First-principles data

crystal, symmetry, theory, result
Ba3Sr3Ca, "P6_3/m, no. 176", DFT-PBEsol, cell volume 737.9 Å³; number of formula units Z 2; volume per atom 52.71 Å³
CaMnAsBi, "I4/mmm, no. 139", PET-OMat-S (machine-learned potential), cell volume 393.3 Å³; number of atoms in the cell 16
monoclinic gallium oxide, -, "PET-OMat (a learned potential that was trained on PBE), at its own relaxed structure and not DFT's", cell volume (Z = 4) 220.0 Å³; volume per atom 11.00 Å³
lutetium oxysulfide (Lu2O2S), "P-3m1, no. 164", DFT-r2SCAN, cell volume (5 atoms) 76.80 Å³
In2Ti4N5, "R-3m, no. 166", DFT-r2SCAN, cell volume (hexagonal axes) 404.2 Å³; number of atoms in the cell 33
Na2LiSbS4, I-4, DFT (LDA), cell volume (16 atoms) 356.1 Å³
AlGa3TiO8, Cm, DFT-r2SCAN, cell volume 282.3 Å³; number of atoms in the cell 26
Ta5W, P4/mmm, r2SCAN+rVV10, cell volume 104.9 Å³; number of formula units Z 1
Fe2Co4InPb, "R-3m, no. 166", DFT-PBE, cell volume (hexagonal axes) 331.9 Å³; number of formula units Z 3
HfZrV2Si4, "Pmm2, no. 25", DFT-PBEsol, cell volume (8 atoms) 122.6 Å³
ScTaNb2Re2, "Imm2, no. 44", DFT-r2SCAN, cell volume 215.3 Å³; number of formula units Z 2
ScCo2Al, "Pm-3m, no. 221", DFT-HSE06, cell volume (Z = 4) 206.9 Å³; volume per atom 12.93 Å³
RhPoBr, "C2/m, no. 12", r2SCAN+rVV10, cell volume (12 atoms) 310.3 Å³
TiSi3C4, P3m1, DFT-r2SCAN, cell volume (Z = 1) 88.03 Å³; volume per atom 11.00 Å³
Ga4ScAl3O12, "P1, no. 1", MACE-MPA-0 (machine-learned potential), cell volume (20 atoms) 215.2 Å³
BaBr2·H2O, "Pnma, no. 62", DFT-r2SCAN, cell volume (Z = 4) 510.5 Å³
NbMoN2, "Pnnm, no. 58", DFT-r2SCAN, cell volume 83.07 Å³; number of formula units Z 2
LaNiIr4, "P-6m2, no. 187", DFT-r2SCAN, cell volume (6 atoms) 102.4 Å³; volume per atom 17.07 Å³
Pt4GeSi, "C2/m, no. 12", DFT-r2SCAN, cell volume 192.7 Å³; number of atoms in the cell 12
TaVN, "P-3m1, no. 164", PET-MAD-S 1.6 (machine-learned potential), cell volume 71.29 Å³; number of formula units Z 2
paraelectric LiNbO3, R-3c, DFT-r2SCAN, cell volume (hexagonal axes) 318.6 Å³; number of formula units Z 6
AuAsTe, "Cm, no. 8", rVV10, cell volume 313.6 Å³; number of formula units Z 4; volume per atom 26.13 Å³
L12-ordered NiPt3, -, DFT-PBE, cell volume (Z = 1) 58.24 Å³
SmCuPb, "P6_3mc, no. 186", DFT-r2SCAN, cell volume (Z = 2) 139.6 Å³